DFT results

formula, space group, system, functional, remark, result
Ga4AsP3, I-42m, -, DFT (PBEsol), -, lowest q = 0 optical phonon frequency ν_opt (minus sign if imaginary) 90.80 cm^-1
Ca₂B₈O₁₃(OH)₂, P1̄, -, r²SCAN with spin–orbit coupling, -, spin splitting ΔE_VB 0.00 meV; linear spin-splitting coefficient for holes 0.00 eV Å; spin-splitting energy ΔE (CB) 0.00 meV; conduction-band spin-splitting coefficient α 0.00 eV Å
Cu₂Ge, Pnma, -, r2SCAN meta-GGA, -, DOS at the Fermi level 0.29 per eV per atom
Ag₃InBr₈, C2/m, -, r²SCAN+rVV10, -, net magnetic moment of the monolayer 2 μB per formula unit; overall nucleus-to-nucleus thickness of the 2D sheet 3.22 Å; monolayer strain on release from the crystal -0.2 %; bulk interlayer spacing 6.09 Å; min. interlayer contact length 3.60 Å
In₄S₃, Pnnm, holes, r²SCAN with spin–orbit coupling, "The undoped crystal's own electrons and holes change the coefficient by 10 μV/K or more up to 10¹⁸ per cm³ at 900 K, and the second set's often at heavier doping and lower temperature too. Those values hang on the gap, and on giving electrons and holes the same relaxation time. r2SCAN usually makes a gap too narrow. HSE06 gives these bands a gap of 1.03 eV", Seebeck coefficient at 300 K and a carrier concentration of 1e+18 cm⁻³ 403 μV/K; Seebeck coefficient at 300 K and a carrier concentration of 1e+19 cm⁻³ 211 μV/K; Seebeck coefficient at 300 K and a carrier concentration of 1e+20 cm⁻³ 79 μV/K
SrNiCuGa, R3m, -, r2SCAN meta-GGA, -, absolute value of eQV_zz/h at the nickel nucleus 16.6 MHz; highest-frequency Ni NQR line 8.29 MHz; V_zz(Cu) 6.99 ×10²¹ V/m²; asymmetry parameter of the electric field gradient at Cu 0.00; absolute value of eQV_zz/h at the copper nucleus 37.2 MHz; highest-frequency Cu NQR line 18.6 MHz
Ba₂PdIn₄Ga₃, P4̄m2, -, r2SCAN meta-GGA, -, real part of the dielectric function at 633 nm -6.8; imaginary part of the dielectric function at 633 nm 24
HfZrO₄, Cmmm, Cu_Hf defect, r²SCAN with HSE06 band edges, -, "spectral width of the emission at T = 300 K (e⁻ capture, initial q = -1) 0.62 eV"